According to LDA, F in #176 has a unit cell volume of 134.9 Å³ and a number of atoms in the cell of 12.
According to r2SCAN, CrVO4 in #65 has a volume of the conventional unit cell (Z = 2) of 115.8 Å³.
According to r2SCAN, SiGeO4 in I-4 has a unit cell volume of 184.1 Å³ and a number of atoms in the cell of 12.
According to AM05, TaPO in #14 has a cell volume V (12 atoms) of 167.2 Å³.
At the SevenNet-0 (machine-learned potential) level, SnTi3Se8 in #81 shows a cell volume V (12 atoms) of 354.9 Å³.
According to r2SCAN+rVV10, Y4Zr3O12 in P-1 has a cell volume V (19 atoms) of 249.8 Å³.
According to SevenNet-0 (machine-learned potential), Cu3AuSb8 in #12 (remark: doubtful: it relaxed to a cell whose proportions differ from the given one's by over 8%) has a conventional cell volume (Z = 2) of 575.1 Å³ and a volume per atom of 23.96 Å³.
At the PET-OMat-S (machine-learned potential) level, Ir2Co3 in I4/mmm shows a unit cell volume (10 atoms) of 123.5 Å³.